| Crystal | Symmetry | Theory | Plasma frequency [eV] | Rms Fermi velocity [×10⁵ m/s] | Resistivity times mean free path [×10⁻¹⁶ Ω m²] | Lowest plasma frequency [eV] | Highest plasma frequency [eV] | Resistivity times mean free path along best axis [×10⁻¹⁶ Ω m²] |
|---|---|---|---|---|---|---|---|---|
| tetragonal MnVTiN | I4mm | r2SCAN meta-GGA | 3.56 | 3.49 | 15.3 | 2.44 | 4.00 | 12.8 |
| trigonal Re$_{2}$MnK$_{3}$O$_{9}$ | P$\bar{3}$m1 | r²SCAN+U | 2.02 | 3.37 | 44.4 | 1.58 | 2.21 | 38.1 |
| rhombohedral Zr$_{2}$Te$_{3}$ | R$\bar{3}$ | r²SCAN+rVV10 | 2.50 | 3.97 | 32.3 | 0.82 | 3.01 | 22.5 |
| monoclinic V$_{3}$PtO$_{9}$ | C2/c | r2SCAN meta-GGA | 0.88 | 1.71 | 120 | 0.68 | 1.08 | 82.0 |